Simulation summary

compound & symmetry & case & theory & remark & result \\
\hline
Na2CaSiSe4 & I-42m & - & N12 & - & hole effective mass (harmonic mean over directions) 0.760 m_0; elastic stiffness coefficient c11 44.71 GPa; elastic stiffness coefficient c12 12.75 GPa; elastic stiffness coefficient c13 19.02 GPa; elastic stiffness coefficient c33 77.26 GPa \\
BaSrZr2O6 & Imm2 & uniaxial [100] strain of +1% & AM05 & doubtful & hole effective mass (harmonic mean over directions) 2.404 m_0 \\
NaAgTe & Cmme & - & PBEsol & - & hole effective mass (harmonic mean over directions) 0.798 m_0; Voigt–Reuss–Hill shear modulus 6.46 GPa; VRH-averaged elastic modulus E 17.29 GPa; polycrystalline Poisson's ratio ν (Hill average) 0.339; polycrystalline longitudinal sound velocity 2.379 km/s \\
Ga4Al3P6As & R3m & biaxial ε∥ = -1%, (10-10) plane & r²SCAN & - & hole effective mass (harmonic mean over directions) 0.341 m_0; strain energy 2.506 meV/atom; mean in-plane stress σ∥ (positive = tensile) -1.893 GPa \\
Mg2CdZn2Se5 & I-4m2 & - & MS-PBEl & - & hole effective mass (harmonic mean over directions) 0.400 m_0 \\
C20H8N2S4 & P21 & - & optPBE-vdW & - & hole effective mass (harmonic mean over directions) 4.570 m_0 \\
Na4AgI5 & R-3m & - & r²SCAN-L & - & hole effective mass (harmonic mean over directions) 1.224 m_0 \\
KTlH2Br4 & I422 & - & r²SCAN & - & hole effective mass (harmonic mean over directions) 0.720 m_0 \\
ordered Mg0.5Zn0.5S & P3m1 & periodic 2/2 multilayer & HSE06 & - & hole effective mass (harmonic mean over directions) 0.589 m_0; Voigt–Reuss–Hill shear modulus 25.77 GPa; VRH-averaged elastic modulus E 68.42 GPa; polycrystalline Poisson's ratio ν (Hill average) 0.328; polycrystalline longitudinal sound velocity 5.794 km/s; polycrystalline shear wave velocity 2.933 km/s \\
Ca2ScBiO6 & Fm-3m & - & AK13 & doubtful & hole effective mass (harmonic mean over directions) 1.419 m_0 \\
C4H5N3O5 & P-1 & at 2 GPa & HSE06+D3(BJ) & doubtful & hole effective mass (harmonic mean over directions) 2.753 m_0 \\
C16H11BrO & P21/c & - & r²SCAN-L & - & hole effective mass (harmonic mean over directions) 5.194 m_0 \\